DFT results

1. Ca3Cu4Sn7 (C2/m): r2SCAN N(EF) 0.28 per eV per atom
2. Ba2Zn4In3Al (P-4m2): r2SCAN N(EF) 0.40 per eV per atom
3. LiRh3 (Imm2, no. 44): r2SCAN N(EF) 0.80 per eV per atom
4. Hf10Sn7 (P-31m, no. 162): r2SCAN N(EF) 0.51 per eV per atom